Computed values

When CsTlSiSe3 (P-1, triclinic) is calculated with r²SCAN+rVV10, the main component Vzz of the EFG tensor at Cs is 4.20 ×10²¹ V/m², the asymmetry parameter η of the Cs EFG tensor is 0.26, the Cs quadrupolar coupling magnitude is 0.348 MHz, the highest Cs NQR frequency is 0.074 MHz, the main component Vzz of the EFG tensor at Tl is -12.9 ×10²¹ V/m² and the asymmetry parameter η of the Tl EFG tensor is 0.55.

When Mg on the Cu site in stannite CZTSe is calculated with HSE06, the (0/1+) defect level above the top of the valence band is 0.60 eV and the (0/1+) defect level below the bottom of the conduction band is 0.01 eV.

We ran PBEsol on ordered GaAs0.25Sb0.75 (Amm2, orthorhombic) and found that its lowest optical phonon frequency at Γ (imaginary shown as negative) is 40.07 cm⁻¹, its directionally averaged lattice thermal conductivity κL at 300 K is 18.31 W/m·K and its Tr(κL)/3 at 300 K with zero isotopic mass variance is 18.61 W/m·K. When GaAs0.25Sb0.75 (alloy, F-43m) is measured, the thermal conductivity is 5.8 W/(m K) (ceramic, 300 K, total, hot pressed).

When the S self-interstitial in Bi2In4S9 (P-3c1, trigonal) (in the growth that favours it most) is calculated with r²SCAN with HSE06 band edges (remark: further charges may be stable), the energy of formation for net charge +4 with the electron chemical potential at the VBM is -0.70 eV, the energy of formation for net charge +3 with the electron chemical potential at the VBM is -0.24 eV, the energy of formation for net charge +2 with the electron chemical potential at the VBM is -0.34 eV, the energy of formation for net charge +1 with the electron chemical potential at the VBM is 0.51 eV, the energy of formation for net charge 0 with the electron chemical potential at the VBM is 0.96 eV and the energy of formation for net charge -1 with the electron chemical potential at the VBM is 3.23 eV.

When iron(II) hydrazinium sulfate (P-1, triclinic) is calculated with r²SCAN+U+rVV10, the elastic modulus c45 is 1.7 GPa, the elastic modulus c46 is 4.0 GPa and the elastic modulus c56 is 3.7 GPa.

We ran r²SCAN with HSE06 band edges on As on Si's site in tetragonal SiS2 (I-42d) and found that its number of unpaired spins in charge state +1 is 0.00, its number of unpaired spins in charge state 0 is 1 and its number of unpaired spins in charge state -1 is 0.00.

We ran r2SCAN on CrFeCo6 (P-6m2, hexagonal) and found that its Js is 1.19 T and its degree of spin polarisation at the Fermi energy is -60 %.

When Ni on the Al site in AgAlSeS (Cc, monoclinic) (in the growth that favours it most) is calculated with r²SCAN with HSE06 band edges (remark: further charges may be stable), the energy of defect formation with the Fermi level at the gap centre is 0.82 eV.

When Sc2Ni6B (R-3m, rhombohedral) is calculated with r2SCAN, the Bader partial charge averaged over Sc sites is 1.58 e, the Bader partial charge averaged over Ni sites is -0.46 e and the Bader partial charge averaged over B sites is -0.37 e.

We ran r²SCAN+rVV10 on PdP2O6 (010) with a cubic SrZrO3 (100) overlayer and found that its smallest cross-interface atomic separation is 2.24 Å.

When ScSe2 (C2/m, monoclinic) is calculated with r2SCAN, the rms displacement u_rms of Sc along [100] at T = 298 K is 0.110 Å, the b-axis RMS displacement of Sc at 298 K is 0.098 Å, the u_rms of Sc along c at 298 K is 0.093 Å, the rms displacement u_rms of Se along [100] at T = 298 K is 0.103 Å, the b-axis RMS displacement of Se at 298 K is 0.104 Å and the u_rms of Se along c at 298 K is 0.102 Å.

When nitrogen (Immm, orthorhombic) is calculated with TASK, the median photon energy hν for optical transitions is 12.96 eV.

When C26H36MnN2O14 (P-1, triclinic) is calculated with r²SCAN+rVV10, the hull distance is 146 meV/atom, the atomization energy per atom is 4.76 eV atom⁻¹ and the density is 1.58 g/cc.

When Li on the Cd site in Cd2GeSiP4 (I-4, tetragonal) (site 2c at 0 0.5 0.25) is calculated with r²SCAN with HSE06 band edges, the (1−/0) defect level above the top of the valence band is 0.03 eV and the (1−/0) defect level below the bottom of the conduction band is 2.05 eV.

When KRhO2 (R-3m, rhombohedral) is calculated with r2SCAN, the main component Vzz of the EFG tensor at K is -5.20 ×10²¹ V/m², the asymmetry parameter η of the K EFG tensor is 0.00, the K quadrupolar coupling magnitude is 7.59 MHz, the highest K NQR frequency is 3.79 MHz, the main component Vzz of the EFG tensor at Rh is -1.74 ×10²¹ V/m² and the asymmetry parameter η of the Rh EFG tensor is 0.00.

We ran r²SCANh on LaBiO3 (R3c, rhombohedral) and found that its optical dielectric constant is 4.76, its frequency of the softest optical mode at the Brillouin-zone center is 85 cm⁻¹ and its max. Gamma-point phonon frequency (incl. LO/TO splitting) is 567 cm⁻¹.